AgIrF₇ (space group Pnma); r2SCAN shifted to the HSE06 gap; static index of refraction (electronic only) 2.25; high-frequency dielectric constant 5.05; Δn(λ → ∞) 0.661; Δn at 589 nm 4.914; lowest photon energy with direct absorption coefficient α_dir ≥ 1 μm⁻¹ 1.57 eV